| Formula | Symmetry | Theory | Volume of the unit cell [Å³] | Number of formula units Z | Volume per atom [Å³] |
|---|---|---|---|---|---|
| RbSm2CuSe4 | Cmcm | DFT-r2SCAN | 880.6 | 4 | 27.52 |